First-principles data

Crystal	Space group	Functional	Result
Y₅Rh₄Au	P4/mmm, #123	r2SCAN meta-GGA	volume of the unit cell (Z = 1) 205.7 Å³; volume per atom 20.57 Å³
LaB5P	P4mm	MACE-MPA-0 (machine-learned potential)	unit-cell volume 83.27 Å³; number of formula units Z 1
LiScTe4	P21/c	DFT (PBEsol)	cell volume V 335.6 Å³; number of atoms in the cell 12
AgBi₂SbTe₄	I4/mmm, #139	HSE06 hybrid DFT	cell volume V (Z = 2) 495.6 Å³; volume per atom 30.97 Å³
Ag₅MnO₄	Pmn2₁, #31	PBE+U	volume of the conventional unit cell (20 atoms) 307.6 Å³
Fe₃Co₄Ni	Amm2, #38	MEAM (force field)	cell volume V 181.8 Å³; number of formula units Z 2; volume per atom 11.36 Å³
Cu₂Ag	Cmcm, #63	r2SCAN meta-GGA	volume of the conventional unit cell (12 atoms) 161.7 Å³
Y3CrS6	Pnnm	r2SCAN meta-GGA	unit cell volume (Z = 4) 802.0 Å³
BaPb₂Te₂Se	Immm, #71	r2SCAN meta-GGA	cell volume V (12 atoms) 428.5 Å³; volume per atom 35.71 Å³
TiSiO4	Cmmm	SCAN	cell volume V 109.4 Å³; number of formula units Z 2
LiSr₃TcO₆	R3̄c, #167	r2SCAN meta-GGA	unit cell volume (hexagonal axes) 898.9 Å³; number of atoms in the cell 66
tetragonal Pt₂Si	-	vdW-DF-cx	cell volume (Z = 2) 93.77 Å³
Ta₂NbB₆	R3̄m, #166	DFT (PBEsol)	unit cell volume (hexagonal axes, 27 atoms) 244.7 Å³
HgSe	Pmn2₁, #31	PET-OMat-S (machine-learned potential)	volume of the conventional unit cell 344.8 Å³; number of formula units Z 6
PdSn2	Pnnm	r²SCAN+rVV10	unit cell volume (6 atoms) 133.7 Å³
Ag2CrO4	Cmcm	DFT (PBEsol)	cell volume V (28 atoms) 376.4 Å³